At the PBEsol level, cubic Laves phase Pd2Sr shows a cell volume (Z = 8) of 472.1 Å³.

At the SevenNet-l3i5 (machine-learned potential) level, beta-cristobalite O2Si in Fd-3m shows a cell volume (24 atoms) of 415.0 Å³.

At the r2SCAN level, monoclinic Li2Na3O5Sb in C2/m shows a cell volume of 258.7 Å³ and a number of formula units Z of 2.

At the SevenNet-l3i5 (machine-learned potential) level, orthorhombic NbO3Tl in Pbcm shows a cell volume of 390.5 Å³ and a number of atoms in the cell of 20.

At the PBEsol level, epsilon-H2Zr shows a cell volume of 53.54 Å³ and a number of formula units Z of 2.

At the r2SCAN+U level, CuSeO3 in Pbca shows a cell volume of 515.6 Å³, a number of formula units Z of 8 and a volume per atom of 12.89 Å³.

At the SCAN+rVV10 level, orthorhombic RuTi3 in Immm shows a cell volume of 123.9 Å³ and a number of formula units Z of 2.

According to r2SCAN, hexagonal CFMgSc in P6_3mc has a cell volume (8 atoms) of 109.3 Å³.

According to TM, orthorhombic Ag5Al6 in Immm has a cell volume (22 atoms) of 368.5 Å³.

At the r2SCAN level, Ti3Si in Pmmn shows a cell volume (Z = 2) of 123.7 Å³ and a volume per atom of 15.46 Å³.

At the PET-OMat-S (machine-learned potential) level, monoclinic Ge2N4Si in P2_1/m shows a cell volume (Z = 2) of 167.7 Å³.

At the SCAN level, trigonal C4Pb7Si in P3m1 shows a cell volume of 293.6 Å³ and a number of formula units Z of 1.

At the PBE+D3(BJ) level, trigonal ordered HfS1.5Te0.5 in P3m1 (remark: doubtful) shows a cell volume (6 atoms) of 140.6 Å³ and a volume per atom of 23.43 Å³.

According to PET-OMat-S+D3(BJ) (machine-learned potential), triclinic Mo2S3Se in P1 has a cell volume of 107.7 Å³ and a number of formula units Z of 1.

At the SevenNet-0 (machine-learned potential) level, tetragonal AsCu2LiS4 in I-42m shows a cell volume of 308.6 Å³, a number of atoms in the cell of 16 and a volume per atom of 19.28 Å³.

According to PBE0, tetragonal AlCd2CuTe4 in I-42m has a cell volume (16 atoms) of 500.1 Å³.